Simulation summary

At the DFT (r2SCAN) level, BaLa2MgRu [P4/mmm] shows a number of 4d electrons per ruthenium atom in filled states of 7.5 and an occupied Ru 4d band centre relative to E_F of -2.14 eV.
At the r²SCAN+U level, CsCo2PaO6 [Cmcm] shows a number of 5f electrons per protactinium atom in filled states of 1.5, an occupied Pa 5f band center relative to the valence band maximum of -1.79 eV, a number of 2p electrons per oxygen atom in filled states of 4.9 and an occupied O 2p band center relative to the valence band maximum of -2.12 eV.
At the r²SCAN+U level, VP₂O₇ [P1̄, No. 2] shows a number of 3d electrons per vanadium atom in filled states of 2.9, an occupied V 3d band center relative to the valence band maximum of -3.73 eV, a number of 3p electrons per phosphorus atom in filled states of 1.1, an occupied P 3p band center relative to the valence band maximum of -6.37 eV, a number of 2p electrons per oxygen atom in filled states of 5.0 and an occupied O 2p band center relative to the valence band maximum of -3.96 eV.
According to DFT (r2SCAN), the Zr-Ni-Cd compound ZrNi₄Cd [F4̄3m, No. 216] has a number of 4d electrons per zirconium atom in filled states of 3.4, an occupied Zr 4d band centre relative to E_F of -2.83 eV, a number of 3d electrons per nickel atom in filled states of 8.9, an occupied Ni 3d band centre relative to E_F of -2.06 eV, a number of 4d electrons per cadmium atom in filled states of 9.9 and an occupied Cd 4d band centre relative to E_F of -9.38 eV.
At the DFT (r2SCAN) level, CaMgAgSn2 [I-4m2] shows a number of 4d electrons per silver atom in filled states of 9.8, an occupied Ag 4d band centre relative to E_F of -5.23 eV, a number of 5s electrons per tin atom in filled states of 1.6, an occupied Sn 5s band centre relative to E_F of -7.80 eV, a number of 5p electrons per tin atom in filled states of 3.8 and an occupied Sn 5p band centre relative to E_F of -2.57 eV.
According to DFT (r2SCAN), the Pt-Au-Sn compound Pt₉AuSn₂ [P4/mmm, No. 123] has a number of 5d electrons per platinum atom in filled states of 9.0, an occupied Pt 5d band centre relative to E_F of -3.20 eV, a number of 5d electrons per gold atom in filled states of 9.7, an occupied Au 5d band centre relative to E_F of -4.18 eV, a number of 5s electrons per tin atom in filled states of 1.4 and an occupied Sn 5s band centre relative to E_F of -8.26 eV.
At the DFT (r2SCAN) level, KIrPtGe₂ (potassium iridium platinum germanide) [I4̄m2, No. 119] shows a number of 4s electrons per germanium atom in filled states of 1.6, an occupied Ge 4s band centre relative to E_F of -8.35 eV, a number of 4p electrons per germanium atom in filled states of 2.8 and an occupied Ge 4p band centre relative to E_F of -3.24 eV.
At the DFT (r2SCAN) level, Ba₃GeO₅ [P4̄3m, No. 215] shows a number of 2p electrons per oxygen atom in filled states of 5.3 and an occupied O 2p band center relative to the valence band maximum of -2.30 eV.
At the DFT (r2SCAN) level, the Y-Pd-Sn compound Y₅Pd₂Sn [I4/mcm, No. 140] shows a number of 5p electrons per tin atom in filled states of 3.3 and an occupied Sn 5p band centre relative to E_F of -2.15 eV.
According to DFT (r2SCAN), CdZnO₂ (cadmium zinc oxide) [Pc, No. 7] has a number of 4d electrons per cadmium atom in filled states of 9.9, an occupied Cd 4d band center relative to the valence band maximum of -6.95 eV, a number of 3d electrons per zinc atom in filled states of 9.9, an occupied Zn 3d band center relative to the valence band maximum of -4.82 eV, a number of 2p electrons per oxygen atom in filled states of 5.3 and an occupied O 2p band center relative to the valence band maximum of -2.53 eV.
At the DFT (r2SCAN) level, the Ti-Co-Pt-Zn compound TiCoPtZn [F4̄3m, No. 216] shows a number of 3d electrons per zinc atom in filled states of 10 and an occupied Zn 3d band centre relative to E_F of -7.34 eV.
At the r²SCAN+U level, Mg3FeSi2O8 [P21/c] shows a number of 3d electrons per iron atom in filled states of 6.2, an occupied Fe 3d band center relative to the valence band maximum of -3.22 eV, a number of 3p electrons per silicon atom in filled states of 0.9, an occupied Si 3p band center relative to the valence band maximum of -5.77 eV, a number of 2p electrons per oxygen atom in filled states of 5.3 and an occupied O 2p band center relative to the valence band maximum of -4.18 eV.